Calculated properties

YTiSi2O7 (C2), at 300 K / r2SCAN+U / frequency below which heat is carried (50%) 76 cm-1 / frequency below which heat is carried (90%) 233 cm-1
α-copper(II) orthovanadate (P-1, no. 2), absolute temperature 300 K / r2SCAN meta-GGA / frequency below which heat is carried (50%) 72 cm-1 / frequency below which heat is carried (90%) 230 cm-1
CaAl2As2 (R-3m, no. 166), absolute temperature 300 K / r2SCAN meta-GGA / frequency below which heat is carried (50%) 88 cm-1 / frequency below which heat is carried (90%) 143 cm-1
Ca6Te5 (C2/m), at 300 K / r2SCAN+rVV10 / frequency below which heat is carried (50%) 42 cm-1 / frequency below which heat is carried (90%) 84 cm-1
Ba2OsH6 (Fm-3m), at 300 K / r2SCAN meta-GGA / frequency below which heat is carried (50%) 57 cm-1 / frequency below which heat is carried (90%) 102 cm-1
alpha-Ga2O3 (R-3c), at 600 K / r2SCAN meta-GGA / frequency below which heat is carried (50%) 95 cm-1 / frequency below which heat is carried (90%) 265 cm-1
Ag3BiCd2O6 (C2/m, no. 12), absolute temperature 300 K / r2SCAN meta-GGA / frequency below which heat is carried (50%) 27 cm-1 / frequency below which heat is carried (90%) 140 cm-1
Cd2SnSiP4 (I-4, no. 82), absolute temperature 300 K / r2SCAN meta-GGA / frequency below which heat is carried (50%) 34 cm-1 / frequency below which heat is carried (90%) 62 cm-1
MnPdAsO6 (C2/c, no. 15), absolute temperature 300 K / r2SCAN+U / frequency below which heat is carried (50%) 93 cm-1 / frequency below which heat is carried (90%) 203 cm-1
r-BN (R3m), at 300 K / r2SCAN+rVV10 / frequency below which heat is carried (50%) 347 cm-1 / frequency below which heat is carried (90%) 726 cm-1
Rb4CaBr6 (R-3c, no. 167), absolute temperature 300 K / r2SCAN+rVV10 / frequency below which heat is carried (50%) 25 cm-1 / frequency below which heat is carried (90%) 78 cm-1
Al6C3N2 (R-3m, no. 166), absolute temperature 300 K / r2SCAN meta-GGA / frequency below which heat is carried (50%) 161 cm-1 / frequency below which heat is carried (90%) 357 cm-1